Computed values

crystal, space group, system, functional, remark, result
Fe4Ta2O9, Cc, -, r²SCAN+U, -, magnitude of m_s(Fe) with SOC 3.40 μB
Bi3(O2)(PO4)3, C2, -, r2SCAN meta-GGA, has imaginary modes, largest imaginary phonon frequency -50 1/cm; ω_max 1601 1/cm
Pt6Ga8Al, R-3, -, r2SCAN meta-GGA, -, absorptive part of the interband relative permittivity at 3 eV 15; absorptive part of the interband relative permittivity at 5 eV 7.8
SrLaMg4Pt2, Amm2, -, r2SCAN meta-GGA, -, plasma frequency 3.09 eV; rms band velocity at the Fermi level 3.85 ×10⁵ m/s; ρλ 22.0 ×10⁻¹⁶ Ω m²; minimum unscreened plasma frequency 2.28 eV; max. plasma freq. 3.77 eV; ρ_0λ along the best axis 15.2 ×10⁻¹⁶ Ω m²
rhombohedral Al4C3, R-3m, holes, HSE06 + spin-orbit coupling, -, Seebeck coefficient at 600 K and a carrier concentration of 1e+18 cm⁻³ 730 μV K⁻¹; Seebeck coefficient at 600 K and a carrier concentration of 1e+19 cm⁻³ 532 μV K⁻¹; Seebeck coefficient at 600 K and a carrier concentration of 1e+20 cm⁻³ 334 μV K⁻¹; Seebeck coefficient at 600 K and a carrier concentration of 1e+21 cm⁻³ 139 μV K⁻¹
CaScAlSiO6, P21/c, -, r2SCAN meta-GGA, -, "electron density-of-states effective mass 8.7 m_0; conduction-band effective DOS at 300 K 6.4e+20 cm⁻³; splitting between the lowest and second-lowest conduction bands 0.00 eV; effective mass of holes 6.1 m_0; m*_DOS,h 6.3 m_0; hole effective density of states (Nv) at 300 K 4e+20 cm⁻³"
β-Ga2O3, -, S-on-O substitution complexed with a Si-on-Ga substitution, r2SCAN meta-GGA, -, metastable trap level E_t − E_v (+4/+3) -0.56 eV; metastable trap level E_t − E_v (+3/+2) 0.58 eV; metastable trap level E_t − E_v (+2/+1) -0.05 eV
diopside-type CaMgGe2O6, -, "missing Ge atom, Δμ at the growth limit of lowest defect ΔH_f", r²SCAN with HSE06 band edges, -, energy of formation for net charge +2 with the electron chemical potential at the VBM 2.56 eV; energy of formation for net charge +1 with the electron chemical potential at the VBM 3.42 eV; energy of formation for net charge 0 with the electron chemical potential at the VBM 4.74 eV; energy of formation for net charge -1 with the electron chemical potential at the VBM 7.46 eV; energy of formation for net charge -2 with the electron chemical potential at the VBM 10.77 eV; energy of formation for net charge -3 with the electron chemical potential at the VBM 14.15 eV
Ti2Cu, I4/mmm, "neutral Ti vacancy, Ti-rich", r2SCAN meta-GGA, ends as Cu on Ti's site beside a vacancy of Cu, formation energy E_f 2.3 eV
Ba2PtZn3, Fmmm, -, r2SCAN meta-GGA, -, barium 5d density of states at the Fermi energy per eV per barium atom 0.79; platinum 5d density of states at the Fermi energy per eV per platinum atom 0.16; zinc 3d density of states at the Fermi energy per eV per zinc atom 0.006
Ba3PbCl4F4, P4mm, -, rev-vdW-DF2, -, density 5.16 g/cc; energy above the lowest-energy combination of other phases 5 meV atom⁻¹
Ag2ZnSnS4, I-42m, "Sr-on-Ag substitution, Δμ at the growth limit of lowest defect ΔH_f", r²SCAN with HSE06 band edges, -, energy of formation for net charge +1 with the electron chemical potential at the VBM 0.45 eV; energy of formation for net charge 0 with the electron chemical potential at the VBM 1.76 eV; energy of formation for net charge -1 with the electron chemical potential at the VBM 3.14 eV
Sr2MgSb2, Cmc21, "Ni-on-Mg substitution, Δμ at the growth limit of lowest defect ΔH_f", r²SCAN+rVV10 with HSE06 band edges, -, energy of formation for net charge +3 with the electron chemical potential at the VBM 1.71 eV; energy of formation for net charge +2 with the electron chemical potential at the VBM 1.40 eV; energy of formation for net charge +1 with the electron chemical potential at the VBM 1.14 eV; energy of formation for net charge 0 with the electron chemical potential at the VBM 1.13 eV; energy of formation for net charge -1 with the electron chemical potential at the VBM 1.86 eV; energy of formation for net charge -2 with the electron chemical potential at the VBM 3.36 eV
CsAuF4, Immm, -, r²SCAN+D3(BJ)-ATM, -, static dielectric constant ε_0 5
trimolybdenum silicide/zinc oxide (10-10) Schottky contact, -, -, r²SCAN with HSE06 band edges, this method failed its lab check, n-type barrier height 0.03 eV; p-type barrier height 2.47 eV
Ni3Mn3Te2O16, Cm, -, HSE06 hybrid DFT, -, size of the largest magnetic moment inside any manganese atomic sphere 2.65 μB; size of the largest magnetic moment inside any nickel atomic sphere 1.67 μB; size of the largest magnetic moment inside any oxygen atomic sphere 0.13 μB
C15H11Br2N3Zn, C2/c, -, r²SCAN+rVV10, -, energy above the convex hull 194 meV atom⁻¹; cohesive energy E_c 5.11 eV/atom; density 2.16 g/cc
CaLaY2Te4, Imma, "Imma site ordering, fraction of unlike pairs = 46%", PET-OMat-S (machine-learned potential), -, V/N 31 Å3/atom
TiVCu, P4/nmm, -, r2SCAN meta-GGA, -, position of the reflectivity dip 420 nm; reflectance R(λ_dip) 53 %
TiRe2S4Se2, P3m1, at p = 2 GPa, r²SCAN+D3(BJ), -, V/N 19 Å3/atom
Sr2NbN3, C2/c, "+2% biaxial strain in the (001) plane, other dimensions held", M08-HX, -, calculated minimum direct band gap 5.739 eV
sinoite (Si2N2O), -, N-on-O antisite defect complexed with a missing O atom, HSE06 hybrid DFT, -, total spin moment for q = +2 1 μB; total spin moment for q = +1 0 μB; total spin moment for q = 0 1 μB; total spin moment for q = -1 0 μB; total spin moment for q = -2 1 μB
Na2CuRhO4, P2/m, -, r2SCAN meta-GGA, -, elastic constant C44 87.3 GPa; elastic constant C55 69.2 GPa; elastic constant C66 58.5 GPa; elastic constant C15 -4.5 GPa; elastic constant C25 1.2 GPa; elastic constant C35 -18.4 GPa
HfZrBi, I4mm, -, r2SCAN meta-GGA, -, average interband ε₂ between 800 and 2500 nm 26